DFT results

r2SCAN meta-GGA gives Hf2 N2 O1 in P1 an E above hull of 2 meV/atom, an E<sub>coh</sub> of 7.49 eV/atom, a ρ of 10.49 g/cm^3 and an energy of formation including the spin-orbit interaction of -2.462 eV/atom.

r2SCAN meta-GGA predicts that O7 P2 Pd1 in P2<sub>1</sub>/c has an E above hull of 0.0 meV/atom, an E<sub>coh</sub> of 4.79 eV/atom and a ρ of 3.86 g/cm^3.

r2SCAN meta-GGA predicts that Bi1 Ca1 Gd1 O6 Ra1 in C2/c has an E above hull of 64 meV/atom, an E<sub>coh</sub> of 5.23 eV/atom, a ρ of 7.76 g/cm^3 and an energy of formation including the spin-orbit interaction of -2.491 eV/atom.

r2SCAN meta-GGA gives RbLaGe(CN2)4 in I-4 an E above hull of 32 meV/atom, an E<sub>coh</sub> of 5.59 eV/atom and a ρ of 2.99 g/cm^3.

r2SCAN+rVV10 predicts that ordered CsBr<sub>0.4</sub>Cl<sub>0.6</sub> in C2/m has an E above hull of 74 meV/atom, an E<sub>coh</sub> of 3.23 eV/atom and a ρ of 3.53 g/cm^3.

r2SCAN+rVV10 gives Cs2AgRhBr6 in Fm-3m an E above hull of 10 meV/atom, an E<sub>coh</sub> of 3.10 eV/atom and a ρ of 5.32 g/cm^3.

r2SCAN+rVV10 predicts that HgPuCl6 in C2/m has an E above hull of 61 meV/atom, an E<sub>coh</sub> of 3.14 eV/atom, a ρ of 4.91 g/cm^3 and an energy of formation including the spin-orbit interaction of -1.611 eV/atom.

r2SCAN meta-GGA gives CaGeF6 in R-3 an E above hull of 0.0 meV/atom, an E<sub>coh</sub> of 4.71 eV/atom and a ρ of 3.28 g/cm^3.